First-principles data

r2SCAN predicts that GaPt2Ti3 (P4/mmm, tetragonal) has an E_above_hull of 30 meV/atom, an E_coh per atom of 5.54 eV/atom, a total DOS at the Fermi energy of 0.55 per eV per atom, a Sommerfeld constant without mass enhancement of 7.74 mJ/(mol K²), a D_calc of 10.77 g/cc and a SOC-corrected formation energy of -0.826 eV/atom. r2SCAN+U predicts that CrCoF6 (P-1, triclinic) has a vibrational entropy S_vib at T = 50 K of 8.0 J/(mol K), a vibrational entropy S_vib at T = 100 K of 36.8 J/(mol K), a vibrational entropy S_vib at T = 200 K of 106.4 J/(mol K), a vibrational entropy S_vib at T = 298 K of 165.6 J/(mol K), a vibrational entropy S_vib at T = 600 K of 289.6 J/(mol K) and a vibrational entropy S_vib at T = 1000 K of 388.0 J/(mol K). PBEsol+DMFT gives Ni2ZrP2 (I4/mmm, tetragonal) ((100) in-plane biaxial strain of -1%) a γel of 3.400 mJ/(mol K²). r2SCAN+U gives FeCo2GeO6 (R3, rhombohedral) a heat capacity at 50 K and constant volume of 13 J/(mol K), a heat capacity at 100 K and constant volume of 55 J/(mol K), a heat capacity at 200 K and constant volume of 135 J/(mol K), a heat capacity at 298 K and constant volume of 181 J/(mol K), a heat capacity at 600 K and constant volume of 228 J/(mol K) and a heat capacity at 1000 K and constant volume of 241 J/(mol K). harmonic phonons (r2SCAN, with PBEsol+U's Born charges) gives beta-manganese dioxide (MnO2) (P42/mnm, tetragonal) a r2SCAN harmonic phonon heat capacity at 298 K of 51.6 J/(mol K) and a harmonic vibrational heat capacity per unit volume at 298 K calculated with r2SCAN of 3.108 MJ/(m³·K). As measured, it has a heat capacity of 54.14 J/(mol K) (pyrolusite, 298 K). r2SCAN gives Co5Zr4Sc (P4/mmm, tetragonal) an E_above_hull of 4 meV/atom, an E_coh per atom of 5.37 eV/atom, a total DOS at the Fermi energy of 0.49 per eV per atom, a Sommerfeld constant without mass enhancement of 11.5 mJ/(mol K²) and a D_calc of 7.14 g/cc. r2SCAN predicts that TiCr2Na2S6 (C2/m, monoclinic) has a heat capacity at 50 K and constant volume of 45 J/(mol K), a heat capacity at 100 K and constant volume of 131 J/(mol K), a heat capacity at 200 K and constant volume of 219 J/(mol K), a heat capacity at 298 K and constant volume of 246 J/(mol K), a heat capacity at 600 K and constant volume of 267 J/(mol K) and a heat capacity at 1000 K and constant volume of 272 J/(mol K). PBEsol+DMFT gives Fe3Si2 (R-3m, rhombohedral) a γel of 57.45 mJ/(mol K²). PBEsol+DMFT gives Ti3P (I-4) a γel of 8.776 mJ/(mol K²). PBEsol+DMFT gives RuCoP2(001) surface (P21/m, monoclinic) (thickness t = 5.8 Å) a γel of 10.280 mJ/(mol K²). r2SCAN+rVV10 gives Y8SiTe3S3 (R-3m, rhombohedral) an E_above_hull of 51 meV/atom, an E_coh per atom of 5.44 eV/atom, a total DOS at the Fermi energy of 0.40 per eV per atom, a Sommerfeld constant without mass enhancement of 14.2 mJ/(mol K²), a D_calc of 5.16 g/cc and a SOC-corrected formation energy of -1.680 eV/atom. PBEsol+DMFT predicts that SnPt2TiCa (I-4m2, tetragonal) has a γel of 10.120 mJ/(mol K²). r2SCAN+rVV10 gives NdSbTe (P4/nmm, tetragonal) (remark: 4f levels left out) an E_above_hull of 0.0 meV/atom, a total DOS at the Fermi energy of 0.19 per eV per atom, a Sommerfeld constant without mass enhancement of 1.32 mJ/(mol K²), a D_calc of 7.34 g/cc and a SOC-corrected formation energy of -1.398 eV/atom. r2SCAN+U predicts that Re3UCs2O12 (R-3m, rhombohedral) has an E_above_hull of 96 meV/atom, a total DOS at the Fermi energy of 0.33 per eV per atom, a Sommerfeld constant without mass enhancement of 14.0 mJ/(mol K²), a D_calc of 7.31 g/cc and a DOS at EF with SOC of 0.36 per eV per atom. PBEsol+DMFT gives Zn3CoLa (Pm-3m, cubic) (at a pressure of 10 GPa) a γel of 14.615 mJ/(mol K²). r2SCAN gives Ca2CoRu3B4 (P-4m2) an E_above_hull of 27 meV/atom, an E_coh per atom of 5.63 eV/atom, a total DOS at the Fermi energy of 0.34 per eV per atom, a Sommerfeld constant without mass enhancement of 8.1 mJ/(mol K²) and a D_calc of 5.44 g/cc. PBEsol+DMFT gives VTe3 (P21/m, monoclinic) a γel of 18.744 mJ/(mol K²). PBEsol+DMFT gives W5TaTi2 (C2/m, monoclinic) ((001) in-plane biaxial strain of +3%) a γel of 16.200 mJ/(mol K²). PBEsol+DMFT predicts that Cu3RuNi2Co (Imm2, orthorhombic) has a γel of 87.78 mJ/(mol K²). r2SCAN predicts that BiAuAg14 (Amm2, orthorhombic) has an E_above_hull of 45 meV/atom, an E_coh per atom of 2.84 eV/atom, a total DOS at the Fermi energy of 0.28 per eV per atom, a Sommerfeld constant without mass enhancement of 10.7 mJ/(mol K²), a D_calc of 10.98 g/cc and a SOC-corrected formation energy of 0.036 eV/atom. r2SCAN gives Co3LaSi7 (R-3c, rhombohedral) an E_above_hull of 133 meV/atom, an E_coh per atom of 4.98 eV/atom, a total DOS at the Fermi energy of 0.17 per eV per atom, a Sommerfeld constant without mass enhancement of 4.5 mJ/(mol K²) and a D_calc of 5.56 g/cc. r2SCAN predicts that IrRh6Ni (C2/m, monoclinic) has an E_above_hull of 20 meV/atom, an E_coh per atom of 5.54 eV/atom, a total DOS at the Fermi energy of 1.16 per eV per atom, a Sommerfeld constant without mass enhancement of 21.84 mJ/(mol K²), a D_calc of 13.39 g/cc and a SOC-corrected formation energy of 0.003 eV/atom. r2SCAN predicts that cubic Laves phase cerium dialuminide (CeAl2) has an E_above_hull of 0.0 meV/atom, an E_coh per atom of 4.24 eV/atom, a total DOS at the Fermi energy of 1.00 per eV per atom, a Sommerfeld constant without mass enhancement of 7.05 mJ/(mol K²) and a D_calc of 5.05 g/cc. Measurements on it find a Sommerfeld coefficient of 135 mJ/(mol K²) (cubic Laves) and a density of 4.924 g/cm³ (X-ray density). r2SCAN gives AuPtRh2Ba6 (R3, rhombohedral) an E_above_hull of 68 meV/atom, an E_coh per atom of 3.64 eV/atom, a total DOS at the Fermi energy of 0.68 per eV per atom, a Sommerfeld constant without mass enhancement of 16.0 mJ/(mol K²), a D_calc of 6.10 g/cc and a SOC-corrected formation energy of -0.397 eV/atom. r2SCAN+rVV10 predicts that amorphous Zn0.63Sn0.22In0.15O1.295 (remark: a learned potential made the glass) has a S_vib(300 K) of 2.69 k_B per atom and a zero-point energy per atom of 60.6 meV/atom. r2SCAN gives MgZrTeO6 (P-31c) a vibrational entropy S_vib at T = 50 K of 9.9 J/(mol K), a vibrational entropy S_vib at T = 100 K of 36.0 J/(mol K), a vibrational entropy S_vib at T = 200 K of 99.9 J/(mol K), a vibrational entropy S_vib at T = 298 K of 157.5 J/(mol K), a vibrational entropy S_vib at T = 600 K of 289.8 J/(mol K) and a vibrational entropy S_vib at T = 1000 K of 398.7 J/(mol K). r2SCAN gives CuPt9Y2 (P4/mmm, tetragonal) an E_above_hull of 32 meV/atom, an E_coh per atom of 5.99 eV/atom, a total DOS at the Fermi energy of 0.88 per eV per atom, a Sommerfeld constant without mass enhancement of 24.8 mJ/(mol K²), a D_calc of 16.96 g/cc and a SOC-corrected formation energy of -0.686 eV/atom. r2SCAN, harmonic, at constant volume predicts that ZnIr2Hf (Fm-3m, cubic) has a r2SCAN harmonic phonon heat capacity at 298 K of 95.6 J/(mol K). PBEsol+DMFT gives Al2TiMg5 (C222, orthorhombic) a γel of 20.624 mJ/(mol K²). r2SCAN predicts that InCa3P3 (Pnma, orthorhombic) has a heat capacity at 50 K and constant volume of 39.9 J/(mol K), a heat capacity at 100 K and constant volume of 99.4 J/(mol K), a heat capacity at 200 K and constant volume of 147.7 J/(mol K), a heat capacity at 298 K and constant volume of 161.7 J/(mol K), a heat capacity at 600 K and constant volume of 171.5 J/(mol K) and a heat capacity at 1000 K and constant volume of 173.6 J/(mol K). r2SCAN+rVV10 predicts that Hg3Cs4Br10 (I4/mmm, tetragonal) has an E_above_hull of 9 meV/atom, an E_coh per atom of 2.47 eV/atom, a total DOS at the Fermi energy of 0.08 per eV per atom, a Sommerfeld constant without mass enhancement of 3.4 mJ/(mol K²), a D_calc of 5.26 g/cc and a SOC-corrected formation energy of -1.276 eV/atom. r2SCAN gives GaMgPt2 (P4/mmm, tetragonal) a lowest zone-centre optic mode frequency (negative when imaginary) of 63.14 1/cm, an isotropically averaged linear thermal expansion coefficient (TEC) at 300 K of 12.55 ppm/°C, a Grüneisen parameter at 300 K of 2.307, an isobaric heat capacity Cp at T = 300 K of 97.60 J/(mol K) and an absolute entropy at 298.15 K of 145.92 J/(mol K).